DFT results

Task: estimate the HSE06 result for Rb2Zn2Se2S (C2/m).
Answer: calculated direct gap Eg^dir 2.79 eV and bandgap calculated with spin–orbit coupling (SOC) 2.77 eV

Q: What does HSE06 give for Ho2CuB4O10 (P21/c) (remark: 4f levels left out)?
A: The calculated direct gap Eg^dir is 3.93 eV.

Q: What does HSE06 give for Rb2NbBr5Cl (I4mm)?
A: The calculated direct gap Eg^dir is 1.53 eV.

Q: What does HSE06 give for C6H9ClN2O2 (C2/c)?
A: The calculated direct gap Eg^dir is 5.52 eV and the bandgap calculated with spin–orbit coupling (SOC) is 5.46 eV.